Compound; Symmetry; Functional; Result
tantalum iridium aluminum antimonide (Ta2Ir2AlSb); I-42d; DFT (PBEsol); unit-cell volume (Z = 4) 449.5 Å³
ZnCdN12; P1; SOGGA; "unit-cell volume 211.1 Å³; number of formula units Z 1"
Ca3(BO3)2; R-3c; r²SCAN0; "unit-cell volume (hexagonal axes) 750.4 Å³; number of atoms in the cell 66"
La-Cu-In compound LaCuIn; P-62m; MACE-MPA-0 (machine-learned potential); "unit-cell volume (Z = 3) 214.5 Å³; volume per atom 23.83 Å³"
Ba-Pd-Ag-Sn compound Ba2PdAg3Sn4; P-4m2; r2SCAN meta-GGA; "unit-cell volume 263.4 Å³; number of atoms in the cell 10"
manganese aluminum boride (Mn3Al2B2); Cmmm; r2SCAN meta-GGA; "unit-cell volume 152.9 Å³; number of formula units Z 2; volume per atom 10.92 Å³"
MgBeHg2S4; I-42m; r2SCAN meta-GGA; "unit-cell volume 347.5 Å³; number of atoms in the cell 16"
ordered Sn0.25Ge0.75; R3m; r2SCAN meta-GGA; "unit-cell volume (hexagonal axes, 12 atoms) 310.1 Å³; volume per atom 25.84 Å³"